DFT results

ScRb2O6Cl in Fm-3m / hybrid DFT (HSE06) / volume of the conventional unit cell: 469.1 Å³ / number of formula units Z: 4
Ta4Nb3W in P4/mmm / DFT (r2SCAN) / volume of the conventional unit cell (8 atoms): 141.8 Å³
Ga3Pd2Ca in P6/mmm / DFT (r2SCAN) / volume of the conventional unit cell: 106.4 Å³ / number of formula units Z: 1
Ti2Pu2O7 in C2/m / r2SCAN+U / volume of the conventional unit cell: 351.1 Å³ / number of atoms in the cell: 22 / volume per atom: 15.96 Å³
Sn4Ge2SeTe5 in P3m1 / DFT (PBEsol) / volume of the conventional unit cell: 343.0 Å³ / number of atoms in the cell: 12
Pt2Mg4YSr in Amm2 / MACE-MPA-0 (machine-learned potential) / volume of the conventional unit cell: 372.4 Å³ / number of formula units Z: 2
Cs3RbAu2HCl in Pm / HISS / volume of the conventional unit cell: 342.3 Å³ / number of atoms in the cell: 8
Hf2TaNbGe2 in Immm / DFT (PBEsol) / volume of the conventional unit cell: 214.2 Å³ / number of formula units Z: 2
In2AgAuNi in P3m1 / MACE-MPA-0 (machine-learned potential) / volume of the conventional unit cell (5 atoms): 98.97 Å³
tin(II) chloride (SnCl2) in P2_1/c / r2SCAN+rVV10 / volume of the conventional unit cell: 359.3 Å³ / number of atoms in the cell: 12
GeGa2Se2Te2 in I-4m2 / DFT (PBEsol) / volume of the conventional unit cell (14 atoms): 336.6 Å³
CsBe2PuF8 in R32 / DFT (r2SCAN) / volume of the conventional unit cell (hexagonal axes, 36 atoms): 599.0 Å³
CuRbS2 in Cmcm / PET-OMAD-S (machine-learned potential) / volume of the conventional unit cell: 493.9 Å³ / number of formula units Z: 4
CuBaRb2 in P-3m1 / DFT (LDA) / volume of the conventional unit cell: 409.4 Å³ / number of atoms in the cell: 8 / volume per atom: 51.18 Å³
InFeMg3N4 in Pna2_1 / DFT (r2SCAN) / volume of the conventional unit cell (72 atoms): 928.8 Å³
RuY8 in P-62m / DFT (r2SCAN) / volume of the conventional unit cell (Z = 1): 271.2 Å³